| Formula | Space group | Method | Remark | HfB2–HfAl2 mixing energy (P6/mmm endmembers as reference) [meV per atom] |
|---|---|---|---|---|
| Hf3Al4B2 | R32, rhombohedral | LDA | doubtful: the cell and its end members may not have kept one structure | 356.5 |